Simulation summary

| Compound | Symmetry | Functional | Result |
|---|---|---|---|
| Li<sub>5</sub>AsO | P2<sub>1</sub>/m | r2SCAN+rVV10 | conventional cell volume (Z = 2) 170.2 Å³; volume per atom 12.16 Å³ |
| LiScO<sub>2</sub> (lithium scandate) | R-3m | r2SCAN | unit cell volume (hexagonal axes) 121.4 Å³; number of formula units Z 3 |
| NbRu<sub>2</sub>Ni<sub>3</sub>Al<sub>4</sub> | P4mm | SevenNet-0 (machine-learned potential) | unit cell volume (Z = 1) 132.8 Å³ |
| Y3Au2Ga | P4/mmm | rev-vdW-DF2 | cell volume (6 atoms) 136.9 Å³ |
| MgCdSTe | R3m | LDA | volume of the conventional unit cell (hexagonal axes) 667.3 Å³; number of formula units Z 6 |
| NbAsP | Cm | PBE | volume of the conventional unit cell (24 atoms) 418.3 Å³; volume per atom 17.43 Å³ |
| V4NbN5 | R-3m | r2SCAN | cell volume (hexagonal axes) 271.3 Å³; number of atoms in the cell 30 |
| Hf<sub>2</sub>TiVO<sub>8</sub> | Cm | PBEsol | unit cell volume (Z = 2) 310.2 Å³ |
| Hf<sub>2</sub>TiS<sub>6</sub> | P-3m1 | PBE+D3(BJ) | volume of the unit cell (9 atoms) 183.7 Å³ |
| Fe<sub>2</sub>CuAlC | P4/mmm | PET-OMat-S (machine-learned potential) | cell volume (5 atoms) 54.21 Å³; volume per atom 10.84 Å³ |
| Ni<sub>5</sub>SnSe<sub>2</sub> | I4/mmm | rVV10 | unit cell volume (Z = 2) 256.5 Å³ |
| PbTiO<sub>2</sub>Te | P4/mmm | MACE-MPA-0 (machine-learned potential) | unit-cell volume 94.78 Å³; number of atoms in the cell 5 |
| ScZr<sub>3</sub>O | Pm-3m | MACE-MPA-0 (machine-learned potential) | volume of the unit cell (Z = 1) 94.22 Å³ |
| Tl<sub>2</sub>CeSnTe<sub>4</sub> | P2/m | r2SCAN+rVV10 | volume of the conventional unit cell 276.9 Å³; number of formula units Z 1; volume per atom 34.61 Å³ |
| TiVGe<sub>2</sub>Si<sub>2</sub> | C2 | PBEsol | cell volume 168.2 Å³; number of atoms in the cell 12 |
| Hf3TiC4 | Cmmm | LDA | unit cell volume (16 atoms) 183.4 Å³ |
| AuAg4In | Pm | N12 | conventional cell volume (Z = 1) 107.4 Å³ |
| TiFeCo4Si2 | P4/mmm | r2SCAN | unit cell volume (8 atoms) 90.64 Å³ |
| TiNiSi | P4/nmm | LDA | unit-cell volume (Z = 2) 76.33 Å³ |
| Sn<sub>3</sub>GeSi<sub>8</sub> | Cm | PBE | unit-cell volume 589.5 Å³; number of formula units Z 2 |
| Ca<sub>2</sub>CuCoN<sub>2</sub> | Pmmm | r2SCAN | volume of the conventional unit cell 90.18 Å³; number of formula units Z 1; volume per atom 15.03 Å³ |
| zinc-blende SiGe | - | vdW-DF-cx | unit cell volume 175.5 Å³; number of atoms in the cell 8; volume per atom 21.94 Å³ |
| In3PAsSb | P3m1 | PET-OMat-S (machine-learned potential) | cell volume V 184.7 Å³; number of formula units Z 1 |
| TlNbO<sub>4</sub> | P2/c | r2SCAN | volume of the conventional unit cell (12 atoms) 154.0 Å³ |
| Y3MnAl3SiGe | P-6 | SevenNet-0 (machine-learned potential) | unit cell volume 175.8 Å³; number of formula units Z 1 |
| C<sub>15</sub>H<sub>20</sub>BrNO<sub>3</sub> | P2<sub>1</sub> | r2SCAN+rVV10 | volume of the unit cell 713.6 Å³; number of atoms in the cell 80 |
| geikielite (magnesium titanate) | - | PET-OMAD-S+D3(BJ) (machine-learned potential) | volume of the conventional unit cell (hexagonal axes) 299.4 Å³; number of atoms in the cell 30 |
| rock-salt MgS | Fm-3m | r2SCAN | conventional cell volume 140.2 Å³; number of atoms in the cell 8 |
| PbBiO2F | P21/m | SevenNet-l3i5 (machine-learned potential) | cell volume V 189.9 Å³; number of formula units Z 2 |
| Sr<sub>2</sub>RuZnO<sub>6</sub> | C2/m | r2SCAN | unit-cell volume 245.8 Å³; number of formula units Z 2 |
| CuS<sub>2</sub> (copper disulfide) | Pnnm | r2SCAN | volume of the conventional unit cell (6 atoms) 98.28 Å³ |
| ZrPt<sub>2</sub>Se<sub>5</sub>Te | Cm | HSE06+D3 | volume of the unit cell (Z = 2) 436.9 Å³ |